Computed values

1. Mn$_3$IrN [Pm$\bar{3}$m]: PBEsol (remark: not the ground state; doubtful) unit cell volume 51.28 Å³, number of atoms in the cell 5
2. Mg$_2$CoO$_3$ [P$\bar{3}$m1]: HSE06 unit cell volume (6 atoms) 56.29 Å³, volume per atom 9.382 Å³
3. LaAuSb$_2$ [P4/nmm]: r²SCAN unit cell volume 212.6 Å³, number of atoms in the cell 8
4. Fr$_2$VSe$_2$S [C2/m]: r2SCAN+rVV10 unit cell volume 888.0 Å³, number of atoms in the cell 24